Within r²SCAN, Ti2CuZn [Fm-3m] is found to have a net magnetic moment μ of 0.42 μ_B/atom. Within r²SCAN, Ca3ScNi8 [R3m] is found to have a plasma energy of 3.11 eV, a vF,rms of 2.40 ×10⁵ m/s, an interconnect figure of merit ρλ of 13.5 ×10⁻¹⁶ Ω m², a min. plasma freq. of 3.10 eV, a largest intraband plasma frequency of 3.12 eV and a ρλ along the most favorable axis of 13.2 ×10⁻¹⁶ Ω m².